Calculations on MgCu4Sn-type YMgNi4 with r2SCAN yield a cell volume V (Z = 4) of 334.8 Å³.

With r2SCAN+D3(BJ), we obtain for CuCN (R3m) (remark: doubtful: it relaxed to a cell whose proportions differ from the given one's by over 8%) a cell volume V (hexagonal axes) of 135.2 Å³ and a number of atoms in the cell of 9.

Calculations on P3NSe3 (R3) with r2SCAN+rVV10 yield a cell volume V (hexagonal axes) of 472.5 Å³ and a number of atoms in the cell of 21.

Calculations on Pt2NiIrAl6 (P3m1) with r2SCAN yield a cell volume V (10 atoms) of 153.1 Å³.

Calculations on rock-salt ZnS (Fm-3m) with PET-MAD-S 1.6 (machine-learned potential) yield a cell volume V of 129.6 Å³ and a number of atoms in the cell of 8.

With rev-vdW-DF2, we obtain for B2NP (Pmma) a cell volume V (8 atoms) of 96.43 Å³.

Calculations on ScZrP2 (Imma) with PBEsol yield a cell volume V of 573.9 Å³, a number of atoms in the cell of 32 and a volume per atom of 17.94 Å³.

Calculations on Lu2InGa (P4/mmm) with PBEsol yield a cell volume V of 88.32 Å³, a number of formula units Z of 1 and a volume per atom of 22.08 Å³.